Computed values

| compound | symmetry | system | functional | result | expt. |
|---|---|---|---|---|---|
| Mg2P2Se6 | R-3, no. 148 | - | r2SCAN+rVV10 | formation energy -0.7 eV atom⁻¹ | - |
| YWN3 | P21/m | - | DFT (r2SCAN) | constant-volume specific heat capacity at 298 K 0.289 J g⁻¹ K⁻¹ | - |
| Fe10O11 | P-1 | (101) surface, ending in O over Fe, from the bulk band edges | r2SCAN+U | VBM depth below vacuum 4.5 eV | - |
| Y4ZrRh5 | P4/mmm, no. 123 | - | DFT (r2SCAN) | DOS(E_F) 0.51 per eV per atom | - |
| Ba3F8 | Cm, no. 8 | - | DFT (r2SCAN) | F–F nearest-neighbor distance 1.94 Å; shortest Ba–F bond length 2.52 Å | - |
| La2Ni3RuGe4 | P-4m2, no. 115 | - | DFT (r2SCAN) | ε′(633 nm) 0.54; ε_2 at 633 nm 19 | - |
| Gd3ReO8 | P2_1/c, no. 14 | - | DFT (r2SCAN) | hull distance 0.0 meV/atom; cohesive energy per atom 6.59 eV atom⁻¹; theoretical density 8.69 g/cm³; formation enthalpy with spin-orbit coupling -3.061 eV atom⁻¹ | - |
| YHf2B6 | P6/mmm | - | mBEEF | formation energy -0.8 eV atom⁻¹ | - |
| Cs4Na2Li2TeSe3 | Fmm2, no. 42 | at 3 GPa | PET-OMat-S (machine-learned potential) | lowest optical phonon frequency at Γ (imaginary shown as negative) 48.39 1/cm | - |
| Mo2RhNi5 | Amm2, no. 38 | - | DFT-PBEsol | volume 12 Å3/atom | - |
| CrTi4Se8 | R-3m, no. 166 | - | DFT (r2SCAN) | magnetic moment 0.4 Bohr magnetons per atom | - |
| Np2O5Cl4 | P-1, no. 2 | - | r2SCAN+rVV10 shifted to the HSE06 gap | computed absorption onset relative to the band gap 0.07 eV; optical absorption edge at 10 μm⁻¹ (direct transitions only) 2.41 eV; direct absorption coefficient at 589 nm 0.00 per μm; limiting efficiency of a 0.5-micrometre-thick solar cell based on the direct absorption spectrum 16.2 % | - |
| Na2Te | Fm-3m | holes | r2SCAN + spin-orbit coupling | max. power factor/τ (Seebeck magnitude ≥ 100 μV/K, T = 300 K) 13 ×10¹⁰ W/(m K² s) | - |
| BiAlO3 | Pcca, no. 54 | - | DFT (r2SCAN) | G 53.0 GPa; modulus of elasticity 135 GPa; Poisson ratio 0.27; theoretical density 7.07 g/cm³; modulus of hydrostatic compression 93.8 GPa; elastic anisotropy (universal index) 0.66 | BiAlO3 (perovskite, R3c): density 8.201 g/cm³ (from unit-cell volume) |
| LuAlO3 | I4/mcm, no. 140 | hole carriers | HSE06 + spin-orbit coupling | thermopower at 600 K for a doping level of 1e+18 cm⁻³ 868 uV/K; thermopower at 600 K for a doping level of 1e+19 cm⁻³ 670 uV/K; thermopower at 600 K for a doping level of 1e+20 cm⁻³ 472 uV/K; thermopower at 600 K for a doping level of 1e+21 cm⁻³ 277 uV/K | - |
| G-phase Ti6Co7Al16 | - | - | DFT (r2SCAN) | volume 14 Å3/atom | - |